crystal & symmetry & theory & calculated direct–fundamental bandgap difference (optimally tuned hybrid functional) [eV] & tuned fraction of short-range exact exchange [%] & WF spread Ω for the orbital used to tune the hybrid [Å²] \\
\hline
AlSiCN & No. 156 & an optimally tuned hybrid (PBE-based) & 0.95 & 25.9 & 1.86 \\